Calculated properties

compound  symmetry  case  lab value  functional  result
La2Ni4GeAs3  P-4m2  -  -  r²SCAN  energy above hull 23 meV/atom; cohesive energy 4.78 eV/atom; states at Fermi level 0.53 per eV per atom; unenhanced Sommerfeld coefficient 12.6 mJ/(mol K²); density 7.93 g/cm³
Mo$_{2}$C  No. 164  -  Mo2C (α-Mo2C, orthorhombic, carbon ordered, Pbcn): Sommerfeld coefficient 6.81 mJ/(mol K²)  PBEsol+DMFT  electronic heat capacity coefficient γ 3.672 mJ/(mol K²)
NaScAs$_{2}$O$_{7}$  No. 5  -  -  r²SCAN  vibrational entropy (50 K) 21 J/(mol K); vibrational entropy (100 K) 63 J/(mol K); vibrational entropy (200 K) 150 J/(mol K); vibrational entropy (298 K) 222 J/(mol K); vibrational entropy (600 K) 381 J/(mol K); vibrational entropy (1000 K) 513 J/(mol K)
TaW2Nb  C2/m  -  -  PBEsol+DMFT  electronic heat capacity coefficient γ 7.196 mJ/(mol K²)
NiAgAs2  P-3m1  -  -  r²SCAN  energy above hull 112 meV/atom; cohesive energy 3.41 eV/atom; states at Fermi level 0.33 per eV per atom; unenhanced Sommerfeld coefficient 3.08 mJ/(mol K²); density 7.67 g/cm³
W$_{3}$Cr  No. 223  -  -  r²SCAN  lowest optical phonon at the zone centre (negative if imaginary) 106.0 cm⁻¹; mean linear thermal expansion coefficient at 300 K 4.691 10⁻⁶/K; mean Grüneisen parameter at 300 K 1.666; heat capacity at constant pressure at 300 K 95.00 J/(mol K); entropy at 298.15 K 124.36 J/(mol K)
Ir$_{3}$CoSi$_{2}$  No. 26  -  -  PBEsol+DMFT  electronic heat capacity coefficient γ 10.926 mJ/(mol K²)
Dy$_{2}$Ni$_{12}$As$_{7}$  No. 174  -  -  r²SCAN  energy above hull 0.0 meV/atom; states at Fermi level 0.51 per eV per atom; unenhanced Sommerfeld coefficient 25.4 mJ/(mol K²); density 9.09 g/cm³
Cr$_{2}$NiRh$_{6}$  No. 69  -  -  r²SCAN  energy above hull 62 meV/atom; cohesive energy 4.99 eV/atom; states at Fermi level 0.91 per eV per atom; unenhanced Sommerfeld coefficient 19.35 mJ/(mol K²); density 10.87 g/cm³
YTa$_{7}$O$_{19}$  No. 188  -  -  r²SCAN  isochoric heat capacity (50 K) 81 J/(mol K); isochoric heat capacity (100 K) 211 J/(mol K); isochoric heat capacity (200 K) 400 J/(mol K); isochoric heat capacity (298 K) 502 J/(mol K); isochoric heat capacity (600 K) 616 J/(mol K); isochoric heat capacity (1000 K) 651 J/(mol K)
Ta4VB6  Cmmm  -  -  r²SCAN  energy above hull 38 meV/atom; cohesive energy 7.52 eV/atom; states at Fermi level 0.29 per eV per atom; unenhanced Sommerfeld coefficient 7.4 mJ/(mol K²); density 12.26 g/cm³; formation energy with spin-orbit coupling -0.825 eV/atom
La$_{2}$Pd$_{2}$Au$_{3}$  No. 12  -  -  r²SCAN  energy above hull 18 meV/atom; cohesive energy 4.59 eV/atom; states at Fermi level 0.39 per eV per atom; unenhanced Sommerfeld coefficient 6.44 mJ/(mol K²); density 11.82 g/cm³; formation energy with spin-orbit coupling -0.836 eV/atom
Ca$_{3}$Rh$_{2}$Si$_{2}$  No. 57  -  -  r²SCAN  energy above hull 0.0 meV/atom; cohesive energy 4.59 eV/atom; states at Fermi level 0.35 per eV per atom; unenhanced Sommerfeld coefficient 5.81 mJ/(mol K²); density 4.33 g/cm³
LaTiSbO6  P312  -  -  r²SCAN  isochoric heat capacity (50 K) 29.7 J/(mol K); isochoric heat capacity (100 K) 69.3 J/(mol K); isochoric heat capacity (200 K) 133.2 J/(mol K); isochoric heat capacity (298 K) 170.1 J/(mol K); isochoric heat capacity (600 K) 207.9 J/(mol K); isochoric heat capacity (1000 K) 217.8 J/(mol K)
TbFe2B2  I4/mmm, no. 139  -  -  r²SCAN  energy above hull 51 meV/atom; states at Fermi level 0.42 per eV per atom; unenhanced Sommerfeld coefficient 4.95 mJ/(mol K²); density 8.03 g/cm³; net moment without 4f moments 0.00 μB per formula unit
Ti$_{6}$Rh$_{5}$Pt  No. 71  -  -  r²SCAN  energy above hull 30 meV/atom; cohesive energy 5.90 eV/atom; states at Fermi level 0.91 per eV per atom; unenhanced Sommerfeld coefficient 25.7 mJ/(mol K²); density 9.29 g/cm³; formation energy with spin-orbit coupling -0.814 eV/atom
LaPd$_{5}$Ge$_{2}$  No. 71  -  -  r²SCAN  energy above hull 29 meV/atom; cohesive energy 4.73 eV/atom; states at Fermi level 0.39 per eV per atom; unenhanced Sommerfeld coefficient 7.28 mJ/(mol K²); density 9.57 g/cm³
YFe$_{2}$Si$_{2}$  No. 139  -  -  r²SCAN  vibrational entropy (50 K) 6.0 J/(mol K); vibrational entropy (100 K) 31.0 J/(mol K); vibrational entropy (200 K) 85.0 J/(mol K); vibrational entropy (298 K) 126.5 J/(mol K); vibrational entropy (600 K) 208.0 J/(mol K); vibrational entropy (1000 K) 270.5 J/(mol K)
cubic perovskite BaNbO$_{3}$  No. 221  external pressure of 15 GPa  -  PBEsol+DMFT  electronic heat capacity coefficient γ 3.780 mJ/(mol K²)
Cu3PO4  P-3m1  -  -  a learned potential, harmonic, at constant volume, without any electrons' part, on a structure that the potential relaxed and DFT didn't  harmonic heat capacity at 298 K by a learned potential 148.0 J/(mol K)
SrMgPd$_{2}$Ga$_{4}$  No. 166  -  -  r²SCAN  energy above hull 104 meV/atom; cohesive energy 3.41 eV/atom; states at Fermi level 0.36 per eV per atom; unenhanced Sommerfeld coefficient 6.80 mJ/(mol K²); density 6.35 g/cm³
Ti$_{8}$ON$_{7}$  No. 225  -  -  r²SCAN  heat capacity at constant pressure at 300 K 304 J/(mol K); specific heat at 300 K 0.610 J/(g K); electrons part of heat capacity 5 J/(mol K)
Mn$_{3}$FeSe$_{6}$  No. 146  -  -  r²SCAN  energy above hull 68 meV/atom; cohesive energy 3.58 eV/atom; states at Fermi level 0.34 per eV per atom; unenhanced Sommerfeld coefficient 8.0 mJ/(mol K²); density 5.60 g/cm³
Ni$_{3}$Tl$_{2}$Se$_{2}$  No. 166  -  -  PBEsol+DMFT  electronic heat capacity coefficient γ 18.634 mJ/(mol K²)